K₂NbO₃(OH) (No. 8), gap: HSE06, wavelength: 589, thickness: 500 by DFT-r2SCAN => calculated Kane energy at the minimum direct band gap 0.55 eV
LuCuS₂ (No. 62), gap: HSE06, wavelength: 589, thickness: 500 by r2SCAN+rVV10 => calculated Kane energy at the minimum direct band gap 0.00 eV
SiBr₂Cl₄ (No. 5), gap: HSE06, wavelength: 366, thickness: 500 by r2SCAN+rVV10 => calculated Kane energy at the minimum direct band gap 2.58 eV
Cs₂CdP₂O₇ (No. 62) by DFT-r2SCAN => calculated Kane energy at the minimum direct band gap 0.00 eV
BaMg2P2 (P-3m1) by DFT-r2SCAN => calculated Kane energy at the minimum direct band gap 2.55 eV
Cs2KLuF6 (Fm-3m), gap: HSE06, wavelength: 589, thickness: 500 by DFT-r2SCAN => calculated Kane energy at the minimum direct band gap 0.75 eV
KCO (No. 139) by DFT-r2SCAN => calculated Kane energy at the minimum direct band gap 0.20 eV
K₄CdP₂ (No. 166) by r2SCAN+rVV10 => calculated Kane energy at the minimum direct band gap 0.00 eV
Mg₂SnS₄ (No. 65) by DFT-r2SCAN => calculated Kane energy at the minimum direct band gap 0.00 eV, calculated optical absorption edge minus bandgap 0.46 eV
SrSeBr (No. 14) by DFT-r2SCAN => calculated Kane energy at the minimum direct band gap 6.19 eV
defect chalcopyrite HgAl₂Se₄ (No. 82) by r2SCAN+rVV10 => calculated Kane energy at the minimum direct band gap 6.01 eV
Na2LiAuSe2 (Ibam) by DFT-r2SCAN => calculated Kane energy at the minimum direct band gap 0.52 eV
ordered K₀.₅Na₀.₅AuH₃ (No. 67) by DFT-r2SCAN => calculated Kane energy at the minimum direct band gap 3.99 eV
Ba₃Hf₂SbO₉ (No. 156) by DFT-r2SCAN => calculated Kane energy at the minimum direct band gap 1.20 eV
K₂SnP₂ (No. 72), gap: HSE06, wavelength: 589, thickness: 500 by DFT-r2SCAN => calculated Kane energy at the minimum direct band gap 0.04 eV
Rb₂Ge₂O₅ (No. 155), gap: HSE06, wavelength: 589, thickness: 500 by r2SCAN+rVV10 => calculated Kane energy at the minimum direct band gap 0.49 eV
BaGe(AsO4)2 (C2/m) by DFT-r2SCAN => calculated Kane energy at the minimum direct band gap 0.76 eV
Ba2OTe (P4/nmm) by DFT-r2SCAN => calculated Kane energy at the minimum direct band gap 0.00 eV
Sr₅Hg₇Ti₁₂O₃₆ (No. 71) by DFT-r2SCAN => calculated Kane energy at the minimum direct band gap 0.00 eV
NaBaSb (No. 189) by r2SCAN+rVV10 => calculated Kane energy at the minimum direct band gap 1.24 eV